Computed values

C22H14 (P21), H vacancy
functional: HSE06
charge-state transition level (-/0) referenced to the VBM: 2.53 eV
charge-state transition level (-/0) under the CBM: 0.43 eV

Ca₂SiB₂O₇ (P-42₁m), point defect Ho_Ca
functional: HSE06
remark: 4f levels left out
charge-state transition level (-/+) referenced to the VBM: 6.24 eV
charge-state transition level (-/+) under the CBM: 1.49 eV

ordered In₀.₂₅Ga₁.₇₅O₃ (P-1), point defect N_O, site 2i at 0.46 0.19 0.97
functional: r²SCAN with HSE06 band edges
charge-state transition level (0/+) referenced to the VBM: 1.10 eV
charge-state transition level (0/+) under the CBM: 2.83 eV
charge-state transition level (-/0) referenced to the VBM: 1.76 eV
charge-state transition level (-/0) under the CBM: 2.18 eV

HfZrO4 (Pc), Sr on Hf's site next to Y on Hf's site, an ordered alloy
functional: HSE06
remark: the host may rearrange around Sr_Hf–Y_Hf(+1)
charge-state transition level (0/+) referenced to the VBM: 0.66 eV
charge-state transition level (0/+) under the CBM: 4.92 eV

amorphous Sc₄₀O₆₀ (at.%), point defect Cᵢ, mean over sites
functional: HSE06
remark: this method failed its lab check; a learned potential made the glass
charge-state transition level (4-/3-) referenced to the VBM: 3.70 eV
charge-state transition level (4-/3-) under the CBM: 1.79 eV
charge-state transition level (2+/4+) referenced to the VBM: 2.97 eV
charge-state transition level (2+/4+) under the CBM: 2.52 eV
charge-state transition level (0/2+) referenced to the VBM: 3.62 eV
charge-state transition level (0/2+) under the CBM: 1.87 eV

potassium lithium indium arsenide (K₂LiInAs₂) (Cmce), point defect Ba_K, site 8f at 0 0.17 0.73
functional: r²SCAN+rVV10 with HSE06 band edges
charge-state transition level (0/+) referenced to the VBM: 1.40 eV
charge-state transition level (0/+) under the CBM: 0.02 eV

PtN₂S₂ (C2/m), point defect Si_N
functional: r²SCAN+rVV10 with HSE06 band edges
charge-state transition level (0/+) referenced to the VBM: 1.90 eV
charge-state transition level (0/+) under the CBM: 0.77 eV
charge-state transition level (-/0) referenced to the VBM: 2.12 eV
charge-state transition level (-/0) under the CBM: 0.55 eV

Sr₂TeF₂ (I4/mmm), point defect v_Te
functional: r²SCAN with HSE06 band edges
remark: further charges may be stable
charge-state transition level (+/2+) referenced to the VBM: 1.53 eV
charge-state transition level (+/2+) under the CBM: 1.59 eV
charge-state transition level (0/+) referenced to the VBM: 2.27 eV
charge-state transition level (0/+) under the CBM: 0.85 eV

tetragonal Sr₂CaWO₆, point defect Sr_Ca
functional: r²SCAN with HSE06 band edges
remark: The perfect crystal gains by a distortion that a defect or a carrier set off in another calculation, so it is probably unstable at 0 K, and these numbers are for the undistorted form
charge-state transition level (0/+) referenced to the VBM: 1.25 eV
charge-state transition level (0/+) under the CBM: 3.28 eV

β-potassium bismuth sulfide, point defect Hᵢ
functional: DD-RSH-CAM
charge-state transition level (-/+) referenced to the VBM: 2.18 eV
charge-state transition level (-/+) under the CBM: 0.18 eV

KNaSmTaO₅ (P4/nmm), point defect Ba_K
functional: DD-RSH-CAM
remark: further charges may be stable; 4f levels left out
charge-state transition level (0/+) referenced to the VBM: 6.09 eV
charge-state transition level (0/+) under the CBM: 0.82 eV

CaH2P2O7 (C2/c), F on O's site, site 8f at 0.09 0.24 0.6
functional: DD-RSH-CAM
charge-state transition level (-/+) referenced to the VBM: 7.22 eV
charge-state transition level (-/+) under the CBM: 3.46 eV